Calculated properties

With r2SCAN+rVV10, we obtain for Fr2Sc4O7 in P21/c a volume of the conventional unit cell (26 atoms) of 411.3 Å³ and a volume per atom of 15.82 Å³.
Calculations on monoclinic elemental silver in C2/m, monoclinic with rVV10 yield a conventional cell volume (2 atoms) of 36.29 Å³ and a volume per atom of 18.14 Å³.
Calculations on orthorhombic Cd$_3$Se$_2$Te in Imm2, orthorhombic with r²SCAN yield a cell volume (12 atoms) of 370.3 Å³ and a volume per atom of 30.86 Å³.
Calculations on orthorhombic molybdenum borocarbide in Cmcm, orthorhombic with LDA yield a unit-cell volume of 160.2 Å³ and a number of atoms in the cell of 16.